Calculated properties

r2SCAN+rVV10 run on CsLuTe2 (P63/mmc) finished: energy above the hull (EAH) = 0.0 meV per atom, cohesive energy Ec = 4.17 eV/atom, calculated density = 6.26 g/cm^3, heat of formation with spin-orbit effects included = -1.570 eV/atom
r2SCAN+U run on tetragonal InNiAtO6 (P42nm) finished: energy above the hull (EAH) = 82 meV per atom, calculated density = 7.24 g/cm^3, heat of formation with spin-orbit effects included = -0.840 eV/atom